Calculated properties

HfMn3Pt12 [P4/mmm] by r2SCAN meta-GGA -> magnetic moment per formula unit 13.91 μB
Li-Pd-Pb compound Li2PdPb [F-43m, #216] by r2SCAN meta-GGA -> magnetic moment per formula unit 0.00 μB
Lu2V2O7 (lutetium vanadium oxide) [I-4m2, #119] by DFT (PBEsol) -> magnetic moment 2.00 μB/formula unit
RuPdGe (ruthenium palladium germanide) [P4/nmm, #129] by WC (remark: doubtful) -> total magnetic moment 0.00 μB/formula unit
Li2CdSiSe4 [I-4, #82] by r2SCAN+rVV10 -> magnetic moment per formula unit 0.00 μB
LaPtSi3 [I4mm] by r2SCAN meta-GGA -> total magnetic moment 0.00 μB per formula unit
Ba2Lu2O5 (barium lutetium oxide) [Ima2, #46] by HSE06 hybrid DFT -> total spin moment 0.00 μB/formula unit
NbMn6Os3 [R32] by r2SCAN meta-GGA -> magnetic moment 0.35 μB/formula unit
CaCuMg30O32 [P4/mmm] by r2SCAN meta-GGA -> net magnetic moment 0.00 μB/formula unit
PbGd2ZrO7 [Imma] by r2SCAN meta-GGA -> net magnetic moment 0.00 μB per formula unit
Nb5TiC3N3 [P3m1, #156] by EV93 (remark: another spin order may be lower) -> total spin moment per formula unit 0.86 μB
MgCr(CO3)2 [P-1] by HSE06+D3 -> magnetic moment per formula unit 0.00 μB
Al3NiTe4Br4 [P1, #1] by r2SCAN+D3(BJ) (remark: another spin order may be lower) -> net moment per formula unit 1.00 μB
ErAuPb [F-43m] by r2SCAN meta-GGA (remark: 4f moments left out) -> total magnetic moment per formula unit 0.00 μB
ZrV47N24 [Cm] by r2SCAN meta-GGA -> net moment per formula unit 0.00 μB
Rb3Y(BO3)2 [P-3m1, #164] by r2SCAN meta-GGA -> total spin moment per formula unit 0.00 μB
Sr3Fe2PbO9 (strontium iron lead oxide) [P-3m1, #164] by DFT-LDA (remark: another spin order may be lower) -> total spin moment per formula unit 6.38 μB
Hf-Co-Rh-Sn compound HfCoRhSn [F-43m, #216] by r2SCAN meta-GGA -> total spin moment per formula unit 2.0 μB
InMnVF6 [P312] by PBEsol+SOC (remark: another spin order may be lower) -> total magnetic moment 7.00 μB/formula unit
Ag3InAl2Se6 (silver indium aluminum selenide) [I-4, #82] by HSE06+D3 -> total magnetic moment 0.00 μB per formula unit
CuAu3S4 (copper gold sulfide) [C2/m, #12] by r2SCAN+rVV10 -> net magnetic moment 0.00 μB per formula unit
Na2AlF5 (sodium aluminum fluoride) [Cmcm, #63] by r2SCAN meta-GGA -> total magnetic moment 0.00 μB per formula unit
BaSr2Mn4Cd2As4 [I4/mmm, #139] by r2SCAN meta-GGA -> total spin moment 0.00 μB per formula unit
Ti-Cu compound TiCu [Pmma, #51] by DFT-LDA -> magnetic moment per formula unit 0.01 μB
BaY2Bi4Te2 [P4mm] by rev-vdW-DF2 -> net moment per formula unit 0.00 μB
Zr4In2GaN2 [P3m1] by r2SCAN meta-GGA -> magnetic moment 0.00 μB/formula unit
ZnAu2SnTe4 (zinc gold tin telluride) [I-42m, #121] by r2SCAN+rVV10 -> net moment per formula unit 0.00 μB
Ba-Bi compound Ba2Bi [R-3m, #166] by r2SCAN meta-GGA -> total spin moment 0.94 μB per formula unit
Sc-Ru-Co compound Sc2Ru3Co [R-3m, #166] by WC -> magnetic moment 0.50 μB/formula unit
Ir2VAl [Fm-3m] by vdW-DF-cx (remark: other calculations of this phase find no net moment) -> magnetic moment 1.76 μB per formula unit
Ba2LuPaO6 (barium lutetium protactinium oxide) [R-3, #148] by r2SCAN meta-GGA -> magnetic moment per formula unit 0.00 μB
Mn-Pd-Sn compound MnPd2Sn [Fm-3m, #225] by DFT-LDA -> magnetic moment per formula unit 4.04 μB